formula, symmetry, functional, result
orthorhombic GaZnNO, "Pca2₁, No. 29", HSE, volume of the conventional unit cell (Z = 4) 186.6 Å³
KTaO3, Pm-3m, rev-vdW-DF2, unit-cell volume 63.35 Å³; number of atoms in the cell 5
MgGeO3, C2/m, GGA-PBEsol, cell volume V 202.8 Å³; number of formula units Z 4; volume per atom 10.14 Å³
orthorhombic Zn₄Au₃NiSr₂, "Amm2, No. 38", MACE-MPA-0 (machine-learned potential), cell volume V (Z = 2) 422.6 Å³; volume per atom 21.13 Å³
rhombohedral TaBa₃NaO₆, "R3̄c, No. 167", r2SCANh, "unit cell volume (hexagonal axes, Z = 6) 1090 Å³"
Hf2As, I4/mmm, r2SCAN+SOC, cell volume V (6 atoms) 116.5 Å³
trigonal lithium hexafluoroplumbate (Li₂PbF₆), "P3̄1m, No. 162", r²SCAN, unit cell volume (9 atoms) 101.1 Å³
Ti8FeRh3, P4/mmm, r²SCAN, volume of the unit cell (Z = 1) 179.5 Å³
orthorhombic YBa₂GeSe₅, "Cmc2₁, No. 36", r2SCAN+rVV10, unit cell volume (36 atoms) 1061 Å³
orthorhombic NiCeC₂, "Amm2, No. 38", BLYP, unit cell volume 111.4 Å³; number of formula units Z 2; volume per atom 13.92 Å³
cubic Bi₁₃O₂₀, "I23, No. 197", r²SCAN, unit cell volume (Z = 2) 1100 Å³
rhombohedral Ti₂CF₂, "R3̄m, No. 166", rev-vdW-DF2, cell volume (hexagonal axes) 171.8 Å³; number of formula units Z 3